Calculated properties

Al6As2PSb3 (Cm) by r²SCAN → unit-cell volume (24 atoms) 615.1 Å³
Rb2La2PuO6 (C2/m) by r²SCAN → cell volume 459.4 Å³, number of formula units Z 2
GeSb2S4 (I-4m2) by PET-MAD-S 1.6 (machine-learned potential) → volume of the conventional unit cell 325.1 Å³, number of formula units Z 2, volume per atom 23.22 Å³
Zr3Cd2B4 (P-3m1) by r²SCAN → cell volume (9 atoms) 127.8 Å³